[r2SCAN+rVV10] tetragonal cadmium beryllium telluride (CdBeTe2) [P-4m2]: ρ = 5.57 g/cm³, formation energy with respect to competing phases = 57 meV per atom, cohesive energy per atom = 2.99 eV atom⁻¹
[r²SCAN] monoclinic CmTa2O7 [C2/m]: dNN(Ta–O) = 1.90 Å, Cm–O nearest-neighbor distance = 2.34 Å